Rb3TaPo3Se [R3m] by r2SCAN+rVV10 -> cohesive energy of the solid 3.46 eV/atom, mass density 5.64 g/cm³, E_form (SOC) -0.796 eV/atom
Sr8AgIn2 [C2/m] by r²SCAN -> cohesive energy of the solid 2.27 eV/atom, mass density 3.85 g/cm³
Ba4YbRu3O12 [Cm] by r²SCAN -> cohesive energy of the solid 5.51 eV/atom, mass density 7.02 g/cm³, E_form (SOC) -2.359 eV/atom